1. B2Fe4MnSi in #140, T/K = 300: DFT-r2SCAN force from third-order IFCs as % of that from second-order IFCs at classical thermal displacements 13, percentage contribution of four-phonon processes to the scattering of heat-carrying phonons 4, coherences' conductivity κC as a percentage of total lattice thermal conductivity 2
2. NiTe4V in #12: r2SCAN+rVV10 ΔHf -0.30 eV atom⁻¹
3. Cl6CsKPd in #149: r2SCAN+rVV10 ΔE_hull 139 meV atom⁻¹, atomisation energy per atom 2.92 eV atom⁻¹, theoretical density 2.63 g/cm^3
4. lithium niobite in #194, +2% axial strain in the [11-20] direction: DFT-HSE06 computed band gap 2.17 eV
5. glassy Si73H27 (2.068 g/cm3): r2SCAN+rVV10 (remark: a learned potential made the glass; this method failed its lab check; its conductivities tend to be low) κAF at room temperature 0.552 W/(m K), thermal diffusivity D at room temperature 0.324 mm²/s
6. InNaS2 in #166: r2SCAN+D3(BJ) (remark: doubtful: it includes the strain energy of another functional's geometry) ΔHf -1.20 eV atom⁻¹
7. KYHg2F8 in Pmmm: DFT-HSE06 computed band gap 4.13 eV
8. DySe2Tl in #166, F-on-Se substitution (F_Se), growth conditions giving the lowest defect formation energy: r2SCAN+rVV10 with HSE06 band edges energy of formation for net charge +1 with the electron chemical potential at the VBM 0.69 eV, energy of formation for net charge 0 with the electron chemical potential at the VBM 1.96 eV, energy of formation for net charge -1 with the electron chemical potential at the VBM 3.50 eV
9. In3Sc2Se6Y in #12: DFT-PBEsol G_VRH 27.00 GPa, Young's modulus (Voigt–Reuss–Hill average) 67.70 GPa, νH 0.254, speed of sound (longitudinal, polycrystalline) 3.865 km s⁻¹, shear sound speed (polycrystalline) 2.221 km s⁻¹, Debye temperature (elastic) 250.5 K
10. Al4Ba3Ga2 in #187: DFT-r2SCAN single-crystal elastic constant C11 88.1 GPa, single-crystal elastic constant C12 27.2 GPa, single-crystal elastic constant C13 16.1 GPa, single-crystal elastic constant C33 61.7 GPa, single-crystal elastic constant C44 24.1 GPa
11. CaSb6Y5 in #12: r2SCAN+rVV10 density of states at the Fermi energy 0.21 per eV per atom
12. BaPt4In6 in P-6m2: DFT-r2SCAN L* 84, colour parameter a* -3, b* value 15, CIELAB chroma C* 16
13. wurtz-stannite Cu2FeSe4Si: MACE-MPA-0 (machine-learned potential) (remark: not the ground state) K0 60 GPa
14. GaInZn4 in #216: DFT-r2SCAN density of states at the Fermi energy 0.32 per eV per atom
15. cubic AuZn(110)/cubic FeCo(110): r2SCAN+rVV10 work of separation (WoS) 3.49 J/m^2, shortest distance across the interface 2.53 Å, junction contact potential -0.32 eV
16. Cl7CoFeHo in #12: r2SCAN+U+rVV10 (remark: 4f moments left out; the magnetic order is undecided) maximum on-site magnetic moment 3.59 μ_B, magnetisation μ0M 0.00 T, min(E_non-FM) − EFM 0.0 meV per magnetic atom
17. glassy Zr18.18Al18.18O63.64 (at.%), H interstitial (H_i), site average: DFT-HSE06 (remark: this method failed its lab check; a learned potential made the glass) E(-1/+1) - E_VBM 3.72 eV, E_CBM - E(-1/+1) 1.55 eV
18. InNY2 in #166: DFT-r2SCAN Vzz(N) 0.11 ×10²¹ V/m², (Vxx − Vyy)/Vzz at the N site 0.00, size of the N NMR quadrupolar coupling CQ 0.054 MHz, highest N NQR frequency 0.041 MHz
19. Heusler Co2HfSn in #225, neutral Hf vacancy (V_Hf), hafnium chemical potential at its upper limit: DFT-r2SCAN (remark: ends as Co on Hf's site beside a vacancy of Co) E_f (unrelaxed) 4.51 eV, variation of the total magnetic moment 2 μ_B
20. GdMn4Al8 in I4/mmm: DFT-r2SCAN ΔHf -0.36 eV atom⁻¹
21. F4In2Zn in #139: DFT-r2SCAN NN Zn–F separation 1.99 Å, NN In–F separation 2.87 Å
22. Sc3Bi2Se in Immm: DFT-HSE06 lowest zone-centre optic mode frequency (negative when imaginary) 49.89 cm-1
23. In2S3 in Imm2, electrons: HSE06 + spin-orbit coupling S at carrier concentration 1e+18 cm⁻³ and T = 300 K -300 μV K⁻¹, S at carrier concentration 1e+19 cm⁻³ and T = 300 K -126 μV K⁻¹, S at carrier concentration 1e+20 cm⁻³ and T = 300 K -34 μV K⁻¹
24. Ca2InN in #63: DFT-r2SCAN NN Ca–N separation 2.35 Å, smallest indium–indium separation d_min 2.93 Å